1. Ti4MnCu3 in No. 123: DFT-r2SCAN energy above hull 43 meV/atom, cohesive energy 4.32 eV/atom, states at Fermi level 0.70 per eV per atom, unenhanced Sommerfeld coefficient 13.20 mJ/(mol K²), density 6.47 g/cm³
2. NbIr in No. 123: PBEsol+DMFT electronic heat capacity coefficient γ 4.042 mJ/(mol K²)
3. NaEu3Ti4O12 in No. 6: DFT-r2SCAN energy above hull 0.0 meV/atom, cohesive energy 6.37 eV/atom, states at Fermi level 0.71 per eV per atom, unenhanced Sommerfeld coefficient 33.2 mJ/(mol K²), density 6.19 g/cm³
4. La2Ni16Zn in R3m: DFT-r2SCAN energy above hull 24 meV/atom, cohesive energy 4.56 eV/atom, states at Fermi level 1.03 per eV per atom, unenhanced Sommerfeld coefficient 46.0 mJ/(mol K²), density 8.72 g/cm³
5. AgInGeTe4 in No. 82: r2SCAN+rVV10 vibrational entropy (50 K) 65.1 J/(mol K), vibrational entropy (100 K) 144.2 J/(mol K), vibrational entropy (200 K) 249.9 J/(mol K), vibrational entropy (298 K) 316.4 J/(mol K), vibrational entropy (600 K) 436.1 J/(mol K), vibrational entropy (1000 K) 525.0 J/(mol K)
6. Sc4RuCu2 in No. 166: DFT-r2SCAN energy above hull 79 meV/atom, cohesive energy 4.61 eV/atom, states at Fermi level 0.71 per eV per atom, unenhanced Sommerfeld coefficient 11.76 mJ/(mol K²), density 5.18 g/cm³
7. CaPd3Sb in No. 74: DFT-r2SCAN energy above hull 84 meV/atom, cohesive energy 4.03 eV/atom, states at Fermi level 0.27 per eV per atom, unenhanced Sommerfeld coefficient 3.20 mJ/(mol K²), density 8.07 g/cm³, formation energy with spin-orbit coupling -0.637 eV/atom
8. magnesium fluosilicate (MgSiF6) in No. 148: a learned potential, harmonic, at constant volume, without any electrons' part, on a structure that the potential relaxed and DFT didn't harmonic heat capacity at 298 K by a learned potential 144.0 J/(mol K)
9. Ba2AuSn in No. 11: DFT-r2SCAN energy above hull 73 meV/atom, cohesive energy 3.43 eV/atom, states at Fermi level 0.60 per eV per atom, unenhanced Sommerfeld coefficient 5.68 mJ/(mol K²), density 6.58 g/cm³, formation energy with spin-orbit coupling -0.746 eV/atom
10. CuGa2 with Al on 7 of 14 Ga sites: DFT-r2SCAN volume change on forming from the elements -2.44 %, heat of formation -0.111 eV/atom, energy above competing phases 0.049 eV/atom
11. Na9CoGe6O18 in No. 161: a learned potential, harmonic, on a structure that the potential relaxed and DFT didn't ratio of the lowest phonon gap's upper edge to its lower (1 if there is no gap) by a learned potential 1.02, zero-point energy by a learned potential 67.8 meV per atom, vibrational entropy at 298 K by a learned potential 666 J/(mol K)
12. BaSr5Pt3 in No. 10: DFT-r2SCAN energy above hull 11 meV/atom, cohesive energy 3.82 eV/atom, states at Fermi level 0.30 per eV per atom, unenhanced Sommerfeld coefficient 6.39 mJ/(mol K²), density 5.54 g/cm³, formation energy with spin-orbit coupling -0.653 eV/atom
13. Ca4RhO6 in No. 167: DFT-r2SCAN isochoric heat capacity (50 K) 25 J/(mol K), isochoric heat capacity (100 K) 91 J/(mol K), isochoric heat capacity (200 K) 184 J/(mol K), isochoric heat capacity (298 K) 224 J/(mol K), isochoric heat capacity (600 K) 260 J/(mol K), isochoric heat capacity (1000 K) 270 J/(mol K)
14. La3NiGa8Al2 in No. 47: DFT-r2SCAN energy above hull 18 meV/atom, cohesive energy 3.99 eV/atom, states at Fermi level 0.26 per eV per atom, unenhanced Sommerfeld coefficient 8.5 mJ/(mol K²), density 6.34 g/cm³
15. rutile NbO2 in P42/mnm: PBEsol+DMFT electronic heat capacity coefficient γ 4.221 mJ/(mol K²)
16. Ag4Ni4Bi in I4/mmm, on the lattice of Ag4Cd4Bi: PBEsol+DMFT electronic heat capacity coefficient γ 358.20 mJ/(mol K²)